SnPbSi in #156 by PET-OMAD-S (machine-learned potential) -> volume of the unit cell (12 atoms) 315.1 Å³
VGaF3 in #221 by DFT-PBEsol -> volume of the unit cell (5 atoms) 67.49 Å³